Simulation summary

Compound; Symmetry; Case; Theory; Remark; Result; expt.
LaRhSn3; P2/m, monoclinic; -; r2SCAN; -; "nearest neighbours (Rh–Sn) 2.56 Å; nearest neighbours (La–Sn) 3.44 Å"; -
Co4Cu3; I4/mmm; -3% uniaxial strain along [100], other dimensions held; HSE06; -; calculated band gap 0.00 eV; -
Tl2CuAsO4; P2_1, monoclinic; -; HSE06; -; "electronic permittivity 4.38; refractive index 2.09; birefringence 0.047; reflectance below the gap 0.125; electronic polarisability 17.9 Å³ per formula unit"; -
Rh6Zn5B; Immm, orthorhombic; -; r2SCAN; -; formation energy -0.37 eV per atom; -
K3RuO4F; I4/mcm, tetragonal; -; r2SCAN; -; "electron density of states mass 19 m_e; effective density of conduction states at 300 K 2.1e+21 per cm³; distance to the next conduction band of its spin 0.07 eV; hole mass 48 m_e; hole density of states mass 29 m_e; effective density of valence states at 300 K 4e+21 per cm³"; -
HfGeS; P4/nmm, tetragonal; -; r2SCAN; -; "mean on site force constant (Hf) 178 N/m; mean on site force constant (Ge) 172 N/m; mean on site force constant (S) 141 N/m"; -
Ra2Lu(BO3)2Cl; P2_1/m, monoclinic; -; r2SCAN; -; "energy above hull 0.0 meV/atom; cohesive energy 6.30 eV/atom; density 6.57 g/cm³; formation energy with spin-orbit coupling -3.129 eV/atom"; -
BaMo(PO4)2; P-3, trigonal; -; r2SCAN+U; -; "field gradient Vzz (Ba) 9.53 ×10²¹ V/m²; field gradient's asymmetry (Ba) 0.00; quadrupole coupling size (Ba) 54.4 MHz; highest NQR line (Ba) 27.2 MHz; field gradient Vzz (Mo) 14.1 ×10²¹ V/m²; field gradient's asymmetry (Mo) 0.00"; -
LaY2Ni4Zn2; C2/m, monoclinic; -; MACE-MPA-0 (machine-learned potential); without LO-TO splitting; highest zone-center phonon 229 cm⁻¹; -
C12H20CuN12Na2O18; P-1, triclinic; -; r2SCAN+rVV10; -; bulk modulus 32 GPa; -
NaCu2PSe2S2; Fmm2, orthorhombic; -; r2SCAN+D3(BJ); -; formation energy -0.53 eV per atom; -
Y8RhIn3; P63mc; -; r2SCAN; -; "states at the Fermi level per eV per atom of its element (Y 4d) 0.13; states at the Fermi level per eV per atom of its element (Rh 4d) 0.033; states at the Fermi level per eV per atom of its element (In 5s) 0.004; states at the Fermi level per eV per atom of its element (In 5p) 0.052"; -
H-type La2Si2O7; P-1; -; r2SCAN; -; highest polar longitudinal frequency 1054 cm-1; -
cubic Hf3N4; -; under uniaxial strain of +1.2% in the [111] direction; MGGAC; -; calculated band gap 1.58 eV; "unstrained Hf3N4 (cubic Th3P4 type, I-43d): band gap = 1.8 eV (nearly direct; spectroscopy combined with theory, soft X-ray spectroscopy)"
LiAu3; Pm-3m, cubic; -; r2SCAN; -; "shear modulus 23.6 GPa; Young's modulus 66.1 GPa; Poisson ratio 0.40; density 15.2 g/cm³; hydrostatic bulk modulus 114 GPa; universal anisotropy index 0.67"; -
Yb7Ni4Sn13; P4/m; -; r2SCAN; -; elastic constant (C16) 2.7 GPa; -